Simulation summary

r2SCAN+U run on MnGeO4 (I41md, tetragonal) finished: C11 = 520 GPa, C12 = 22.3 GPa, C13 = 161 GPa, C33 = 549 GPa, C44 = 163 GPa, C66 = 55.0 GPa
DFT (LDA) run on Nb3MoRu2 (P4/mmm) finished: V/N = 15.6 Å^3/atom
SevenNet-0 (machine-learned potential) run on TiHf2O6 (P-31m, trigonal) finished: lowest zone-centre optic mode frequency (negative when imaginary) = 14.88 1/cm
DFT-r2SCAN run on PdPt7Bi2Sb2 (I4/mmm, tetragonal), 121Sb Mössbauer parameters finished: isomeric shift of Sb referred to InSb = 0.45 mm/s, antimony nuclear quadrupole coupling e²Qq = 8.35 mm/s, Vzz at the Sb nucleus = -19.0 ×10²¹ V/m², asymmetry parameter η of the Sb EFG tensor = 0.00